According to DFT (PBEsol), Sb₂Se₅ [Fdd2] has a lattice constant a of 13.36 Å, a lattice constant b of 30.06 Å, a lattice constant c of 5.335 Å, a density of 3.957 g/cm³ and a mean distance to the nearest neighbour of 2.500 Å.

According to HSE06 hybrid DFT, the (001) face of LiVSi₂O₆ [C2/c] (thickness t = 9.9 Å) has a surface ionization energy of 6.83 eV.

At the r2SCAN with HSE06 band edges level, an aluminum vacancy in indium aluminum nitride (InAl₃N₄) [Cm] (Wyckoff position 2a at (0.75, 0, 0.09), chemical potentials set by the host's decomposition phases) (remark: further charges may be stable) shows a formation energy with Fermi level at valence band top (charge +3) of 4.15 eV, a formation energy with Fermi level at valence band top (charge +2) of 4.55 eV, a formation energy with Fermi level at valence band top (charge 0) of 5.91 eV, a formation energy with Fermi level at valence band top (charge -1) of 7.24 eV, a formation energy with Fermi level at valence band top (charge -2) of 9.05 eV and a formation energy with Fermi level at valence band top (charge -3) of 11.53 eV.

At the r2SCAN+rVV10 level, a neutral silicon vacancy in orthorhombic SiS₂ (Si-rich conditions) shows a change of net moment of 0.0 μB.

At the r2SCAN+rVV10 with HSE06 band edges level, Mo(110) on Hf-ended SrHfO3(101) (orthorhombic perovskite structure) shows an electron barrier of 1.99 eV.

At the DFT (PBEsol) level, NaYSeTe [I2₁2₁2₁] (ε_biax = -0.8% in the (001) plane) (remark: doubtful: it relaxed to a cell whose proportions differ from the given one's by over 8%) shows a lowest optical phonon at the zone centre (negative if imaginary) of 49.81 cm⁻¹, a mean electronic relative permittivity of 6.205 and a long-wavelength refractive index (mean over directions) of 2.491.

According to r2SCAN meta-GGA, SrLaCuGaO₅ [Cm] has a largest atomic moment of 0.50 μB, a magnetisation of 0.00 T and a lead of parallel spins over the best other order of -85 meV per magnetic atom.

At the r2SCAN meta-GGA level, the (211) surface of YCu2O4 [I41/a] (ending in Cu over O) shows a work function of 4.98 eV.